First-principles data

compound, space group, method, result
Hf2AlC, Cmcm, r2SCAN, unit cell volume (16 atoms) 254.7 Å³
Mn3RhAs4, P2/m, r2SCAN, volume of the conventional unit cell 138.2 Å³; number of atoms in the cell 8